DFT results

## Mo4GaSnC2 (P-6m2)
r2SCAN results
spectral extent of optical hyperbolicity: 0.00 eV
avg. Im ε_inter for λ from 800 to 2500 nm: 37

## Rh2Sc5 (Ibam)
r2SCAN results
Sc–Rh nearest-neighbor distance: 2.54 Å